Computed values

Crystal & Symmetry & Method & Result \\
\hline
Sr2LaF8 & Immm & HSE06 & calculated energy gap 2.47 eV \\
InGeTaO$_{6}$ & P-31c & r2SCAN & K$_{0}$ 187 GPa \\